{"compound": "La10GaSi5", "space_group": "C2", "method": "r²SCAN", "formation energy per atom [eV atom⁻¹]": -0.7}